Ba3Ho2P4S16 [Pbcn] by PBE0 -> cell volume 2540 Å³, number of atoms in the cell 100
Br6 F3 La1 Lu1 Y1 [Cm] by optPBE-vdW -> cell volume 726.5 Å³, number of atoms in the cell 24
Si3GeC4 [P-43m] by PET-OMAD-S (machine-learned potential) -> cell volume 85.69 Å³, number of formula units Z 1, volume per atom 10.71 Å³
metallic silver by PBE -> cell volume 71.34 Å³, number of atoms in the cell 4
copper disulphide [Pnnm] by PET-OMAD-S (machine-learned potential) -> cell volume 94.61 Å³, number of atoms in the cell 6
Co2 Ge1 Pt1 [Fm-3m] by r²SCAN (remark: doubtful) -> cell volume (16 atoms) 206.7 Å³, volume per atom 12.92 Å³
Cs2CdGe3S8 [P212121] by rev-vdW-DF2 -> cell volume 1575 Å³, number of formula units Z 4, volume per atom 28.12 Å³
Br6 K2 Np1 Rb1 [P21/c] by r2SCAN+U -> cell volume (20 atoms) 775.4 Å³
Fe5 Ge2 Sn2 V1 [Cm] by PBE -> cell volume (Z = 2) 302.3 Å³
BaMgGe [Pnma] by MACE-MPA-0 (machine-learned potential) -> cell volume 348.8 Å³, number of formula units Z 4
A15 Ta3Au by LDA -> cell volume 136.4 Å³, number of formula units Z 2
Ag3 Br1 I2 [Pmmm] by r2SCAN+rVV10 -> cell volume (Z = 2) 318.2 Å³